Simulation summary

PBEsol gives Si: the Si(001) surface with 1 N and 1 H added, and 3 Si removed, structure 71dc56 an energy change from the start of -1.37 eV. r2SCAN predicts that HfO2: the (−111) surface of monoclinic HfO2 with 5 F and 1 H added, and 2 O removed, structure 8475af has an energy change from the start of -1.55 eV.